Simulation summary

DFT (r2SCAN) run on Al7C3N3 (space group P63mc), evaluated at temperature T = 600 K finished: lattice thermal conductivity (a) = 20 W/(m K), lattice thermal conductivity (b) = 20 W/(m K), lattice thermal conductivity (c) = 12 W/(m K)
DFT (r2SCAN) run on CN2OTi4 (space group P2/m) finished: electrons per atom (filled shells, N 2p) = 4.2, band centre from the Fermi level (filled shells, N 2p) = -5.63 eV
r2SCAN+U run on CsRbNpO4 (space group I4mm) finished: quadrupole coupling size (Rb) = 3.10 MHz, highest NQR line (Rb) = 1.55 MHz
DFT (r2SCAN) run on rhombohedral BaO3Ti, (10-10) surface, outermost layer half a layer of O, subsurface BaTiO, from the bulk band edges finished: surface ionization energy = 6.29 eV
DFT (r2SCAN) run on CoHf2In (space group C2/m), (100) surface, NSP calculation finished: surface energy = 1.73 J/m²
DFT (r2SCAN) run on CrLaMg2N4 (space group Pmn21) finished: other spins edge below the valence band top = 1.58 eV, other spins edge above the conduction band bottom = 0.79 eV
hybrid DFT (HSE06) run on NbTe5 (space group Cmcm) finished: sizes of the largest moments within atomic spheres (Nb) = 0.58 μB
DFT (r2SCAN) run on Ag3As2O8Sc (space group C2/m) finished: volume = 13.3 Å³ per atom
r2SCAN+rVV10 run on cubic Si(111)/hexagonal Si3N4(0001) junction finished: work of separation = 2.95 J/m², shortest distance across = 1.84 Å
DFT (r2SCAN) run on BiF5Na2O (space group I4mm) finished: lowest optical phonon at the zone centre (negative if imaginary) = -102.3 cm⁻¹, mean electronic relative permittivity = 2.151, long-wavelength refractive index (mean over directions) = 1.467
r2SCAN+D3(BJ) run on Ag2CdS2Se2Si (space group C2), -1.6% uniaxial strain parallel to [010] finished: hole mass (harmonic mean over directions) = 1.027 m_e
r2SCAN with HSE06 band edges run on pyrochlore La2Hf2O7 (space group Fd-3m), interstitial Hf, in the growth that favours it most (remark: further charges may be stable) finished: formation energy with Fermi level at valence band top (charge -2) = 14.58 eV
r2SCAN+U run on LiAgCo2O4 (space group P63/mmc) finished: volume = 9.4 Å³ per atom
DFT (r2SCAN) run on InO2Ta (space group Pm) finished: volume = 17.3 Å³ per atom
DFT (r2SCAN) run on Ge2LaYZn2 (space group P63/mmc) finished: resistivity rise at 300 K = 0.36 % per K, resistivity at 77 K = 6.0 μΩ cm, resistivity of 8nm wire along best of three axes at 300 K = 68 μΩ cm, current weighted mean free path at 300 K = 14 nm, Drude lifetime at 300 K = 26 fs, electronic thermal conductivity by Wiedemann Franz at 300 K = 20 W/(m K)
DFT (r2SCAN) run on Cl6Cs2LiSb (space group Fm-3m) finished: shear modulus = 12 GPa, Young's modulus = 31 GPa
r2SCAN+rVV10 run on amorphous AlSiON (34.1 at.% Al, 9.6 at.% Si, 28.1 at.% O and 28.1 at.% N) (remark: a learned potential made the glass) finished: harmonic heat capacity (100 K) = 0.196 J/(g K), harmonic heat capacity (150 K) = 0.365 J/(g K), harmonic heat capacity (200 K) = 0.519 J/(g K), harmonic heat capacity (250 K) = 0.649 J/(g K), harmonic heat capacity (300 K) = 0.755 J/(g K), harmonic heat capacity (400 K) = 0.904 J/(g K)
r2SCAN+rVV10 run on amorphous SiLaON (37.3 at.% Si, 2.8 at.% La, 22.2 at.% O and 37.7 at.% N) (remark: a learned potential made the glass; this method failed its lab check; its conductivities tend to be low) finished: Allen-Feldman thermal conductivity (100 K) = 0.410 W/(m K), Allen-Feldman thermal conductivity (150 K) = 0.653 W/(m K), Allen-Feldman thermal conductivity (200 K) = 0.841 W/(m K), Allen-Feldman thermal conductivity (250 K) = 0.982 W/(m K), Allen-Feldman thermal conductivity (400 K) = 1.24 W/(m K), Allen-Feldman thermal conductivity (500 K) = 1.33 W/(m K)
MACE-MPA-0 (machine-learned potential) run on InMg3Pd2 (space group P4/mmm) (remark: without LO-TO splitting) finished: highest zone-center phonon = 266 cm⁻¹
DFT (r2SCAN) run on NiPdSb2Sr (space group P4/nmm) finished: plasma frequency = 3.76 eV, rms Fermi velocity = 4.76 ×10⁵ m/s, resistivity times mean free path = 18.0 ×10⁻¹⁶ Ω m², lowest plasma frequency = 1.94 eV, highest plasma frequency = 4.40 eV, resistivity times mean free path along best axis = 13.5 ×10⁻¹⁶ Ω m²
DFT (r2SCAN) run on Ga3Ge2Li3Si (space group P-4m2) finished: formation energy = -0.30 eV per atom
r2SCAN+D3(BJ) run on Hf3ZrS7Se (space group P3m1) finished: onset of strong absorption (10 per μm) = 2.077 eV, reflectance at 589 nm = 36.10 %, refractive index at 589 nm = 3.935, extinction coefficient at 589 nm = 0.526, refractive index at 193 nm = 2.422, extinction coefficient at 193 nm = 1.800
r2SCAN+rVV10 run on Br4S9V4 (space group P4/nmm) finished: shear modulus = 9.0 GPa, Young's modulus = 23.0 GPa, Poisson ratio = 0.28, density = 3.22 g/cm³, hydrostatic bulk modulus = 16.9 GPa, universal anisotropy index = 3.5
r2SCAN with HSE06 band edges run on AsBePSi (space group I212121), phosphorus on the arsenic site (PAs), under the most favorable growth conditions for the defect finished: formation energy with Fermi level in mid gap = -0.06 eV